Simulation summary

Within PBE, Pt2Ni (space group Fm-3m) is found to have a conventional cell volume of 190.7 Å³, a number of formula units Z of 4 and a volume per atom of 15.89 Å³. C6H18Si2Se (space group C2/c) was studied in HSE06+D3, where its conventional cell volume equals 1114 Å³ and its number of formula units Z equals 4. Ir3La2Li (space group P6_3/mmc) was studied in PBE, where its conventional cell volume (Z = 2) equals 227.9 Å³. Within PBEsol, antiperovskite Co3FeN is found to have a conventional cell volume of 50.05 Å³, a number of atoms in the cell of 5 and a volume per atom of 10.01 Å³. Within PBEsol, Mo4Ta3 (space group R-3m) is found to have a conventional cell volume (hexagonal axes) of 340.1 Å³ and a number of formula units Z of 3. Within rVV10, SnW2S5Te (space group Cm) is found to have a conventional cell volume of 405.4 Å³ and a number of formula units Z of 2. Within r2SCAN, Sn3Si3C2 (space group Pmm2) is found to have a conventional cell volume of 155.3 Å³ and a number of formula units Z of 1. SnRhAg23Sb7O32 (space group C2) was studied in r2SCAN, where its conventional cell volume equals 1764 Å³ and its number of atoms in the cell equals 128. Ba2ThP2S (space group P-3m1) was studied in r2SCAN+rVV10, where its conventional cell volume (Z = 1) equals 183.4 Å³. Bi2SeS2 (space group R-3m) was studied in r2SCAN+D4, where its conventional cell volume (hexagonal axes) equals 411.0 Å³ and its number of formula units Z equals 3. CoIrGe4 (space group P4/mmm) was studied in MACE-MPA-0 (machine-learned potential), where its conventional cell volume (6 atoms) equals 98.11 Å³. Within vdW-DF3-opt1, Y3O2 (space group R-3m) is found to have a conventional cell volume (hexagonal axes) of 261.0 Å³ and a number of formula units Z of 3. Hg4Mg2S3Se3 (space group P3m1) was studied in PBEsol, where its conventional cell volume (12 atoms) equals 316.2 Å³. BiAlSiS (space group P3m1) was studied in rev-vdW-DF2, where its conventional cell volume (4 atoms) equals 106.2 Å³. Within optB88-vdW, Ga2Li2S3Se (space group C2) is found to have a conventional cell volume (16 atoms) of 337.1 Å³. CuPd2V (space group P4/mmm) was studied in HSE06, where its conventional cell volume (Z = 1) equals 54.55 Å³ and its volume per atom equals 13.64 Å³.